At the r²SCAN+U and HSE06 level, GaCrWO6 (P4_2nm, no. 102) (remark: signs depend on the cell's orientation) shows an e15 component of the piezoelectric stress tensor of -0.25 C/m2, an e31 component of the piezoelectric stress tensor of -0.14 C/m2 and an e33 component of the piezoelectric stress tensor of -0.02 C/m2.

At the r²SCAN level, Ni3RhPt3 (R-3, no. 148) shows a V/N of 13.3 Å³/atom.

At the r²SCAN level, Y6TaO12 (R-3, no. 148) shows an E_hull of 20 meV/atom, a cohesive energy per atom of 7.17 eV per atom, a crystallographic density Dx of 5.85 g/cc and an E_form (SOC) of -3.660 eV per atom.

According to r²SCAN, BaNi2SnSb (P4/nmm, no. 129) has a g(EF) of 0.60 per eV per atom.

At the r²SCAN level, 2H-CuAlO2 shows a heat capacity per unit mass at constant volume and 298 K of 0.571 J/(g K).

At the r²SCAN+rVV10 level, CrHfTe4 (P2/m, no. 10) shows a calculated band gap including spin-orbit coupling of 0.00 eV.

At the r²SCAN+rVV10 level, HgIn2Ga2Cl6 (P-1) shows a minimum Ga–Cl interatomic distance of 2.22 Å, a minimum In–Cl interatomic distance of 3.05 Å and a minimum Hg–In interatomic distance of 3.20 Å.

According to PET-MAD-S 1.6 (machine-learned potential), ordered In0.8Ga0.2As (R3m, no. 160) has a V/N of 27.3 Å³/atom.

According to r²SCAN, Pd2Pt5Zn2 (C2/m, no. 12) has an electric field gradient Vzz at Pd of 1.04 ×10²¹ V/m², an absolute value of the nuclear quadrupole coupling constant of palladium of 16.6 MHz, a maximum palladium nuclear quadrupole resonance (NQR) frequency of 4.99 MHz, an electric field gradient Vzz at Zn of -1.78 ×10²¹ V/m² and a (Vxx − Vyy)/Vzz at the Zn site of 0.69.

At the r²SCAN+rVV10 level, C14H14Cl2FeN3O3 (P-1) shows an average Bader charge of N of -1.36 e, an average Bader charge of H of 0.12 e, an average Bader charge of Fe of 1.73 e, an average Bader charge of C of 0.40 e, an average Bader charge of O of -1.20 e and an average Bader charge of Cl of -0.64 e.

At the r²SCANh level, Ba24FeSn7O40 (C2) shows a calculated energy gap of 1.72 eV.

At the r²SCAN level, a (001) slab of LaPdAl2 (Cmcm, no. 63) (terminated by Al over LaPd) shows an electron work function of 3.89 eV.

According to r²SCAN, VRuIr6 (P4/mmm) has an absolute value of the nuclear quadrupole coupling constant of ruthenium of 21.4 MHz and a maximum ruthenium nuclear quadrupole resonance (NQR) frequency of 6.42 MHz.

At the MACE-MPA-0 (machine-learned potential) level, Hf3Fe2Ni (P4/mmm, no. 123) (+2% uniaxial strain along [100]) (remark: without LO-TO splitting) shows a highest Γ-point phonon frequency of 197 1/cm.

At the r²SCAN level, InGaO3 (R3c) shows an electronic dielectric constant of 4.29, a minimum optical phonon frequency at q = 0 of 139 1/cm and a highest Γ-point phonon frequency including LO–TO splitting of 657 1/cm.

At the r²SCAN level, ZnMnTeO6 (P-31c, no. 163) shows a maximum atomic magnetic moment μ_max of 2.47 Bohr magnetons, a magnetisation μ0M of 0.00 T and an E(lowest non-FM order) − E(FM) of -6 meV per magnetic atom.

According to r²SCAN, K3ClF6 (P2_1/c, no. 14) has an electric field gradient Vzz at Cl of -74.7 ×10²¹ V/m², a (Vxx − Vyy)/Vzz at the Cl site of 0.01, an absolute value of the nuclear quadrupole coupling constant of chlorine of 148 MHz and a maximum chlorine nuclear quadrupole resonance (NQR) frequency of 73.8 MHz.

At the r²SCAN+rVV10 level, KErCl4 (C2/c, no. 15) shows a DOS effective mass md* of the conduction band of 6.0 mₑ, a NC (300 K) of 3.7e+20 per cm³, an E_CB2 − E_CB1 of 0.00 eV, a mh of 3.2 mₑ, a hole DOS effective mass of 12 mₑ and an effective density of states at the valence band edge at room temperature of 9.9e+20 per cm³.

According to r²SCAN, Sc3MnB7 (Cmcm) (remark: metallic, and in good metals electrons carry most of the heat) has a Pugh's ratio B/G of 1.02, a longitudinal acoustic velocity of 10.5 km/s, a shear-wave speed cs of 6.86 km/s, a Debye sound velocity vD of 7.52 km/s, a T_Debye of 1046 K and a minimal lattice thermal conductivity (k_min) of 2.9 W/mK.

At the PBEsol+D3 level, KSeO4 (P-1, no. 2) (remark: doubtful: it includes the strain energy of another functional's geometry) shows a formation energy of -1.04 eV per atom.

At the r²SCAN+rVV10, with faces that a learned potential relaxed and DFT didn't level, Ba2As (P-3m1, no. 164) (face: (0 0 1)) shows a 5 nm particle formation energy from slabs optimized with a machine learning potential rather than DFT of -0.914 eV per atom.

At the G0W0 from r²SCAN level, PbHg2F6 (Immm) shows a minimum direct G0W0 band gap (r2SCAN starting point) of 4.90 eV and an energy of the minimum direct gap above Eg in r²SCAN-based G₀W₀ of 0.66 eV.

According to PET-OMAD-S (machine-learned potential), CdVPd2 (P4/mmm) has a formation energy of -0.28 eV per atom.

According to r²SCAN, K2HSI (P2_1/m, no. 11) has a calculated energy gap of 4.11 eV.